{"formula": "Y4RuAg3", "sg": "P4/mmm", "xc": "DFT-r2SCAN", "average net Bader charge per Y atom [e]": 1.57, "average net Bader charge per Ru atom [e]": -1.88, "average net Bader charge per Ag atom [e]": -1.46}
{"formula": "C30H40S2", "sg": "P-1", "xc": "r2SCAN+rVV10", "average net Bader charge per C atom [e]": -0.02, "average net Bader charge per H atom [e]": 0.00, "average net Bader charge per S atom [e]": 0.21}
{"formula": "KZrVO5", "sg": "C2/c", "xc": "DFT-r2SCAN", "average net Bader charge per K atom [e]": 0.86, "average net Bader charge per Zr atom [e]": 2.71, "average net Bader charge per V atom [e]": 2.29, "average net Bader charge per O atom [e]": -1.17}
{"formula": "CsTaN2", "sg": "I-42d", "xc": "DFT-r2SCAN", "average net Bader charge per Cs atom [e]": 0.80, "average net Bader charge per Ta atom [e]": 2.49, "average net Bader charge per N atom [e]": -1.65}
{"formula": "YRh2Al", "sg": "Fm-3m", "xc": "DFT-r2SCAN", "average net Bader charge per Y atom [e]": 1.62, "average net Bader charge per Rh atom [e]": -1.43, "average net Bader charge per Al atom [e]": 1.24}
{"formula": "Yb3Rh4Ge13", "sg": "Pm-3n", "xc": "DFT-r2SCAN", "average net Bader charge per Yb atom [e]": 1.45, "average net Bader charge per Rh atom [e]": -0.85, "average net Bader charge per Ge atom [e]": -0.07}
{"formula": "C14H24Si2", "sg": "C2/m", "xc": "r2SCAN+rVV10", "average net Bader charge per Si atom [e]": 2.96, "average net Bader charge per C atom [e]": -0.48, "average net Bader charge per H atom [e]": 0.04}
{"formula": "Hf3TiAs2P2", "sg": "P3m1", "xc": "DFT-r2SCAN", "average net Bader charge per Hf atom [e]": 1.73, "average net Bader charge per Ti atom [e]": 1.48, "average net Bader charge per As atom [e]": -1.46, "average net Bader charge per P atom [e]": -1.87}
{"formula": "TiMnPd14", "sg": "P4/mmm", "xc": "DFT-r2SCAN", "average net Bader charge per Ti atom [e]": 1.62, "average net Bader charge per Mn atom [e]": 0.99, "average net Bader charge per Pd atom [e]": -0.19}
{"formula": "VZn", "sg": "P4/mmm", "xc": "DFT-r2SCAN", "average net Bader charge per V atom [e]": 0.59, "average net Bader charge per Zn atom [e]": -0.59}
{"formula": "Mg3BiSb", "sg": "P2_1/m", "xc": "r2SCAN+rVV10", "average net Bader charge per Mg atom [e]": 1.53, "average net Bader charge per Bi atom [e]": -2.16, "average net Bader charge per Sb atom [e]": -2.43}
{"formula": "Pt(NH3)4Cl2·4NH3", "sg": "P2_1/c", "xc": "r2SCAN+rVV10", "average net Bader charge per Pt atom [e]": 0.69, "average net Bader charge per N atom [e]": -1.15, "average net Bader charge per H atom [e]": 0.42, "average net Bader charge per Cl atom [e]": -0.77}
{"formula": "TiP2S8Cl2", "sg": "P21/c", "xc": "r2SCAN+rVV10", "average net Bader charge per Ti atom [e]": 1.96, "average net Bader charge per P atom [e]": 1.61, "average net Bader charge per S atom [e]": -0.51, "average net Bader charge per Cl atom [e]": -0.54}
{"formula": "Ta4W3Al", "sg": "Pmmm", "xc": "DFT-r2SCAN", "average net Bader charge per Ta atom [e]": 0.57, "average net Bader charge per W atom [e]": -0.82, "average net Bader charge per Al atom [e]": 0.18}
{"formula": "K2Pd(CN)4", "sg": "P2_1/c", "xc": "DFT-r2SCAN", "average net Bader charge per K atom [e]": 0.89, "average net Bader charge per Pd atom [e]": 0.66, "average net Bader charge per C atom [e]": 0.86, "average net Bader charge per N atom [e]": -1.47}
{"formula": "Mg4Pt5Ga", "sg": "P4/mmm", "xc": "DFT-r2SCAN", "average net Bader charge per Mg atom [e]": 1.62, "average net Bader charge per Pt atom [e]": -1.48, "average net Bader charge per Ga atom [e]": 0.90}
{"formula": "ZrNb2Sn", "sg": "Cmcm", "xc": "DFT-r2SCAN", "average net Bader charge per Zr atom [e]": 1.25, "average net Bader charge per Nb atom [e]": 0.17, "average net Bader charge per Sn atom [e]": -1.59}
{"formula": "BaLaInO4", "sg": "Pca2_1", "xc": "DFT-r2SCAN", "average net Bader charge per Ba atom [e]": 1.54, "average net Bader charge per La atom [e]": 2.09, "average net Bader charge per In atom [e]": 1.91, "average net Bader charge per O atom [e]": -1.38}
{"formula": "Mn2Co2NiRhAl2", "sg": "P-4m2", "xc": "DFT-r2SCAN", "average net Bader charge per Mn atom [e]": 0.57, "average net Bader charge per Co atom [e]": -0.87, "average net Bader charge per Ni atom [e]": -1.22, "average net Bader charge per Rh atom [e]": -1.93, "average net Bader charge per Al atom [e]": 1.87}
{"formula": "La10Ge3Bi3", "sg": "P-62m", "xc": "DFT-r2SCAN", "average net Bader charge per La atom [e]": 1.13, "average net Bader charge per Ge atom [e]": -1.91, "average net Bader charge per Bi atom [e]": -1.70}
{"formula": "C4H10CuIN2", "sg": "C2/m", "xc": "r2SCAN+rVV10", "average net Bader charge per N atom [e]": -1.09, "average net Bader charge per H atom [e]": 0.10, "average net Bader charge per Cu atom [e]": 0.48, "average net Bader charge per C atom [e]": 0.32, "average net Bader charge per I atom [e]": -0.55}
{"formula": "C12H18", "sg": "P-1", "xc": "r2SCAN+rVV10", "average net Bader charge per C atom [e]": -0.03, "average net Bader charge per H atom [e]": 0.02}
{"formula": "LaPdPtGa", "sg": "P-6m2", "xc": "DFT-r2SCAN", "average net Bader charge per La atom [e]": 1.60, "average net Bader charge per Pd atom [e]": -0.74, "average net Bader charge per Pt atom [e]": -1.23, "average net Bader charge per Ga atom [e]": 0.37}
{"formula": "C20H14N2", "sg": "P-1", "xc": "r2SCAN+rVV10", "average net Bader charge per C atom [e]": 0.06, "average net Bader charge per N atom [e]": -1.30}